Crystal  Space group  Case  Theory  Remark  Result  measured
rhombohedral perovskite cesium germanium tribromide  -  -  rVV10  -  computed Eg 0.90 eV  -
Hf2ON2  P1, #1  -  r²SCAN  -  energy offset between the first and second valence bands 0.13 eV  -
rutile hafnia  -  hafnium-site vacancy  r2SCAN with HSE06 band edges  further charges may be stable  zero-phonon line energy E_ZPL for capture of an electron by the defect with charge +1 4.32 eV; reorganisation energy λ for electron capture by a centre of charge +1 3.80 eV; average vibrational quantum for electron capture by a centre of charge +1 36 meV; S (Huang–Rhys, lower bound) for e⁻ capture at q = +1 104.3; configuration-coordinate crossing-point barrier for electron capture by the +1 charge state 0.02 eV  -
C16H14Cu2I2N4S2  P2_1/c, #14  -  r2SCAN+rVV10 shifted to the HSE06 gap  -  computed onset energy in excess of the band gap Eg 0.06 eV; direct absorption edge (α = 10 μm⁻¹) 4.03 eV; direct optical absorption coefficient α at λ = 589 nm 0.00 per μm; ideal PCE at 0.5 μm absorber thickness (direct transitions only) 10.5 %  -
LaMnTeO6  C2/c  -  HSE06  -  largest absolute integrated magnetization in any Mn atomic sphere 3.35 μ_B  -
Sr7Ru8O24  P4/mmm, #123  -  r²SCAN  -  ΔEf -1.94 eV/atom  -
MgMnGe2O6  C2/c  at 600 K  r2SCAN+U  -  Λ_median of heat-carrying phonons 20 nm; median vg of heat-carrying phonons 3.3 km/s; median τ of heat-carrying phonons 5.0 ps  -
Nb6Mo5Rh  Immm, #71  -  r²SCAN  -  net spin moment 0.00 μB per atom  -
silver indium sulfide  R-3m, #166  -  r²SCAN  -  density ρ 4.96 g/cm³  AgInS2 (chalcopyrite, I-42d): density = 4.97 g/cm³
AcBi3S6  P2_1/m, #11  substitutional europium impurity at the bismuth site, Wyck. 2e, frac. coords [0.81, 0.25, 0.52]  r2SCAN+rVV10 with HSE06 band edges  -  (0/−) level relative to the valence band maximum 1.08 eV; (0/−) level's depth below the conduction band minimum 0.96 eV  -
CsPbInCl6  P312, #149  -  r2SCAN+rVV10  -  me* in the ab plane 1.4 mₑ; me*[001] 1.1 mₑ  -
BaSr3Ir  Cmc2_1, #36  -  r2SCAN+rVV10  -  total spin magnetization with SOC 0.34 μB per formula unit  -
Mg2PdF8  C2/m  -  r²SCAN  -  density-of-states mass of conduction electrons 8.4 mₑ; effective density of states in the conduction band at 300 K 6.1e+20 cm⁻³; splitting between the lowest and second-lowest conduction bands 0.08 eV; mh 6.5 mₑ; mh* (DOS) 15 mₑ; effective density of states for holes at T = 300 K 1.4e+21 cm⁻³  -
V4Fe5Zn  P4/mmm, #123  -  r²SCAN  -  V 3d contribution to N(EF) in states per eV per V atom 0.62; Fe 3d contribution to N(EF) in states per eV per Fe atom 0.98; Zn 3d contribution to N(EF) in states per eV per Zn atom 0.023  -
calcium orthostannate  Pbam, #55  (111)-oriented surface, terminated by 2 O over CaO, from the bulk band edges  r²SCAN  -  CBM depth below vacuum 2.02 eV  -
U2OsC2  I4/mmm  -  r²SCAN  -  shortest Os–C distance 2.15 Å; shortest U–C distance 2.33 Å  -
NiPd3Zn12  P4/mmm, #123  -  r²SCAN  -  stiffness coefficient c11 158 GPa; stiffness coefficient c12 116 GPa; stiffness coefficient c13 123 GPa; stiffness coefficient c33 151 GPa; stiffness coefficient c44 71.4 GPa; stiffness coefficient c66 70.4 GPa  -
Ca3ThZr2N6  C2/m  -  HSE06  -  computed direct gap Eg^dir 1.94 eV; computed band-gap energy (incl. SOC) 1.75 eV; computed smallest direct gap including spin–orbit coupling (SOC) 1.82 eV  -
TiSn2Pt2Se10  P3m1, #156  uniaxial strain ∥ [1-100]: +2.4%, transverse dimensions constant  r2SCAN+rVV10  -  computed Eg 0.00 eV  -
Ir2Cd3H12  P1, #1  -  r²SCAN  -  stiffness coefficient c45 -1.9 GPa; stiffness coefficient c46 -2.7 GPa; stiffness coefficient c56 2.0 GPa  -
RuIrO4  Pmn2_1, #31  +1.2% (001) biaxial strain  MS1  -  E_strained − E_unstrained 3.131 meV atom⁻¹; direction-averaged in-plane stress σip (positive for tension) 4.070 GPa  -
C12H10Cl2ZnN2O4  P-1, #2  at the lattice parameters of C12H10Cl2HgN2O4  HSE06+D3(BJ)  doubtful  electron effective mass m* 3.50 mₑ  -
CsCrTe2  R3m, #160  +1% (0001) biaxial strain  r²SCAN  -  net spin moment 0.75 μB per atom  -
rubidium metatitanate  Cmce, #64  hydrogen interstitial  derived from HSE06, and from the study of a defect (r2SCAN, against HSE06's band edges)  -  H⁺ formation energy at the hydrogen donor level 1.98 eV  -